formula  symmetry  theory  density [g/cm³]  energy above competing phases [meV/atom]  cohesive energy [eV/atom]
Cs2Cu2SnTe4  C222  r2SCAN+rVV10  5.66  72  3.14
SrMgMn₂O₄  No. 121  DFT (r2SCAN)  4.54  107  5.02